F6 Mo1 Sb1 (R-3)
functional: HSE06 hybrid DFT
computed band gap: 3.49 eV

Ag2 Au1 Np1 O6 (C2/m)
functional: HSE06 hybrid DFT
computed band gap: 1.40 eV

Fe5Al3 (Pmmm)
functional: r2SCAN meta-GGA
computed band gap: 0.00 eV

Na2FeF6 (I4/mmm)
functional: HSE06 hybrid DFT
computed band gap: 1.79 eV

S3 Se1 Zn4 (P-43m)
functional: HSE06 hybrid DFT
computed band gap: 3.08 eV

open-framework Si (Si24) (Cmcm), +0.8% uniaxial strain along [010]
functional: DD-r²SCANH
computed band gap: 1.12 eV
measured: unstrained Si (open-framework Si24, Cmcm): band gap 1.3 eV (quasidirect)

K1 Rb3 Se1 Te1 (R3m)
functional: mBEEF
computed band gap: 2.40 eV

CrNi5Cu2 (I4/mmm)
functional: r2SCAN meta-GGA
computed band gap: 0.00 eV